With r2SCAN, we obtain for TiFe4Pd (F-43m, #216) (remark: doubtful) a cell volume V (24 atoms) of 315.9 Å³.
Calculations on SnNbS2 (P63/mmc, #194) with PBE yield a cell volume V of 171.4 Å³ and a number of atoms in the cell of 8.
Calculations on Ti3Co4Pt (R-3m) with PET-OMat-S (machine-learned potential) yield a cell volume V (hexagonal axes) of 310.3 Å³, a number of atoms in the cell of 24 and a volume per atom of 12.93 Å³.
Calculations on Ba2LaTaO6 (R-3, #148) with r²SCAN+rVV10 yield a cell volume V (hexagonal axes) of 481.1 Å³, a number of atoms in the cell of 30 and a volume per atom of 16.04 Å³.
Calculations on MnZnTe2 (P-4m2, #115) with MACE-MPA-0 (machine-learned potential) (remark: not the ground state) yield a cell volume V of 125.0 Å³, a number of atoms in the cell of 4 and a volume per atom of 31.25 Å³.
With r2SCAN, we obtain for YIn8 (I4/mmm, #139) a cell volume V of 462.1 Å³ and a number of formula units Z of 2.
With PBEsol, we obtain for RbMgSbI6 (P312, #149) a cell volume V of 403.8 Å³ and a number of atoms in the cell of 9.
With PBEsol, we obtain for TiTaW2 (F-43m, #216) a cell volume V of 256.6 Å³ and a number of formula units Z of 4.
Calculations on Y5Ti3N8 (R-3m, #166) with r2SCAN yield a cell volume V (hexagonal axes) of 597.5 Å³ and a number of atoms in the cell of 48.
Calculations on Li3Ni11As7 (Pm, #6) with PBE yield a cell volume V (Z = 1) of 282.4 Å³ and a volume per atom of 13.45 Å³.
Calculations on Hf3ZrSe8 (I-42m, #121) with SevenNet-l3i5 (machine-learned potential) yield a cell volume V of 576.2 Å³ and a number of formula units Z of 2.
With PBE, we obtain for Ir2Pd4Ge2Si (Pm) a cell volume V of 137.8 Å³ and a number of formula units Z of 1.
Calculations on Ba3PtAu8 (R-3m, #166) with PBEsol yield a cell volume V (hexagonal axes) of 791.2 Å³ and a number of formula units Z of 3.
Calculations on La2CdSi2 (Immm, #71) with PET-OMAD-S (machine-learned potential) yield a cell volume V of 236.3 Å³, a number of formula units Z of 2 and a volume per atom of 23.63 Å³.
With r2SCAN, we obtain for Y6PtP2Se3 (C2/m, #12) a cell volume V of 572.2 Å³ and a number of atoms in the cell of 24.
Calculations on Y2CS (R-3m) with SevenNet-l3i5 (machine-learned potential) yield a cell volume V (hexagonal axes, Z = 3) of 227.1 Å³.
Calculations on ZnSO4 (I-4, #82) with MACE-MPA-0 (machine-learned potential) yield a cell volume V (12 atoms) of 194.1 Å³.
Calculations on NiScO3 (Cmcm, #63) with r²SCAN+U yield a cell volume V (20 atoms) of 213.8 Å³.
Calculations on ZrSnS4 (P3m1, #156) with LDA yield a cell volume V (Z = 2) of 257.2 Å³.
Calculations on BiInO3 (Pnma, #62) with r²SCAN+rVV10 yield a cell volume V (20 atoms) of 272.0 Å³.
With r2SCAN, we obtain for LiScF4 (I-4m2, #119) a cell volume V (Z = 2) of 153.4 Å³.
With r²SCAN+D3(BJ), we obtain for Li2RuBr6 (P-31m, #162) a cell volume V (Z = 1) of 224.0 Å³.
Calculations on CsCl-type NiBe with r2SCAN yield a cell volume V of 17.34 Å³, a number of formula units Z of 1 and a volume per atom of 8.670 Å³.
Calculations on Ba2MgSeO6 (Fm-3m, #225) with PBEsol yield a cell volume V (Z = 4) of 503.2 Å³.